Calculated properties

Task: estimate the HSE06 result for CsCd4As3 (R-3m).
Answer: magnetic moment 0.00 μB/formula unit

Task: estimate the r2SCAN result for AlGa2InO6 (C2/m).
Answer: net magnetic moment 0.00 μB/formula unit

Task: estimate the r2SCAN result for CuTcSc2 (P4/mmm).
Answer: net magnetic moment 0.00 μB/formula unit

Q: What does r2SCAN give for Ti3Fe2Be (P4/mmm)?
A: The total magnetic moment per formula unit is 0.00 μB.

Q: What does HSE06 give for wolframite-type TaScO4?
A: The net magnetic moment is 0.00 μB per formula unit.

Task: estimate the PBEsol result for CrLiRb2I6 (P-3m1) (remark: other calculations of this phase find no net moment).
Answer: magnetic moment 3.0 μB per formula unit

Q: What does r2SCAN give for Cu2BaO2 (I4_1/amd)?
A: The net moment is 0.00 μB/formula unit.

Task: estimate the PBEsol result for Ti2Li3O5 (C2/m).
Answer: magnetic moment 0.00 μB/formula unit

Q: What does r2SCAN give for Pd9Ca2B5 (P3m1)?
A: The net moment per formula unit is 0.00 μB.

Q: What does r2SCAN give for Co2NiGeSi2 (P4mm) (remark: another spin order may be lower)?
A: The magnetic moment per formula unit is 1.71 μB.

Q: What does r2SCAN give for W3B4 (P-4m2)?
A: The net magnetisation per formula unit is 0.00 Bohr magnetons.

Q: What does r2SCAN give for IrNa2C2 (P-3m1)?
A: The total moment μ_tot is 0.00 μB per formula unit.